Computed values

Calculations on HfCo2Sn2 (Pmmn, No. 59) with r²SCAN yield a density of electronic states at ε_F of 0.27 per eV per atom.
With r²SCAN, we obtain for Zr2TiInC (P4/mmm, No. 123) a density of electronic states at ε_F of 0.46 per eV per atom.
Calculations on YSc3 (P-6m2) with r²SCAN yield a density of electronic states at ε_F of 0.78 per eV per atom.
Calculations on LaY2Ni4In2 (C2/m) with r²SCAN yield a density of electronic states at ε_F of 0.71 per eV per atom.
With r²SCAN, we obtain for La2ScHfAs4 (P2/m) a density of electronic states at ε_F of 0.24 per eV per atom.
Calculations on Rh2AuGe4 (R-3m) with r²SCAN yield a density of electronic states at ε_F of 0.41 per eV per atom.
With r²SCAN, we obtain for La3Pd8Ag (R3m) a density of electronic states at ε_F of 0.33 per eV per atom.
With r²SCAN, we obtain for ScMg2Pd5 (I4/mmm) a density of electronic states at ε_F of 0.32 per eV per atom.
With r²SCAN, we obtain for spinel CuCo2Se4 (Fd-3m) a density of electronic states at ε_F of 0.48 per eV per atom.
Calculations on YMg2GeN (P4/mmm, No. 123) with r²SCAN yield a density of electronic states at ε_F of 0.033 per eV per atom.
With r²SCAN, we obtain for Ca6AgAu2 (Immm) a density of electronic states at ε_F of 0.71 per eV per atom.
With r²SCAN, we obtain for Y5Rh4Si10 (P4/mbm, No. 127) a density of electronic states at ε_F of 0.38 per eV per atom.
Calculations on CaGdO2 (R-3m, No. 166) with r²SCAN yield a density of electronic states at ε_F of 0.26 per eV per atom.
Calculations on SrAg4Si2 (Cmmm, No. 65) with r²SCAN yield a density of electronic states at ε_F of 0.34 per eV per atom.
Calculations on Ca2Ni4GaSn3 (P-4m2) with r²SCAN yield a density of electronic states at ε_F of 0.57 per eV per atom.
Calculations on LaMnGa4 (Pmma, No. 51) with r²SCAN yield a density of electronic states at ε_F of 0.34 per eV per atom.
Calculations on Sc2CuAg3 (P4mm, No. 99) with r²SCAN yield a density of electronic states at ε_F of 0.35 per eV per atom.
With r²SCAN, we obtain for V3CoN (Cmcm) a density of electronic states at ε_F of 0.62 per eV per atom.
With r²SCAN, we obtain for LaMnIrSi2 (I-4m2, No. 119) a density of electronic states at ε_F of 0.35 per eV per atom.
Calculations on Pu3ICl7 (P3m1, No. 156) with r2SCAN+rVV10 yield a density of electronic states at ε_F of 0.72 per eV per atom.
Calculations on protactinium diantimonide (PaSb2) (P4/nmm, No. 129) with r2SCAN+rVV10 yield a density of electronic states at ε_F of 0.78 per eV per atom.
With r²SCAN, we obtain for Mg5PdZn2 (I4/mcm) a density of electronic states at ε_F of 0.35 per eV per atom.
Calculations on TiNbIn (P63/mmc) with r²SCAN yield a density of electronic states at ε_F of 0.48 per eV per atom.
Calculations on La2CrGa6 (Fm-3m, No. 225) with r²SCAN yield a density of electronic states at ε_F of 0.38 per eV per atom.